Computed values

PBEsol against the same mixture relaxed again gives Mg3Hg2Se5 (I-4m2) (compare: mixture) an energy above the competing phase assemblage at the GGA-PBEsol level of 31 meV atom⁻¹.